| Crystal | Space group | System | Functional | Result |
|---|---|---|---|---|
| KTe3O6F | R-3 | (0001) face, terminated by K over 3 O, from the bulk band edges | DFT-HSE06 | surface electron affinity 1.06 eV |
| BiSnIn2Au | P3m1 | - | DFT-r2SCAN | formation energy -0.04 eV per atom |
| ZrMg2O4 | C2/m | - | MACE-MPA-0 (machine-learned potential) | shear modulus (Hill average) 60.04 GPa; Young's modulus (Hill average) 156.3 GPa; Poisson's ratio (Hill average) 0.302; longitudinal speed of sound in a polycrystal 7.675 km/s; transverse speed of sound in a polycrystal 4.090 km/s; elastic Debye temperature 571.7 K |
| AlBaGeF | P4/nmm | at 600 K | DFT-r2SCAN | median free path (heat carriers) 9.3 nm; median speed (heat carriers) 2.0 km/s; median lifetime (heat carriers) 5.0 ps |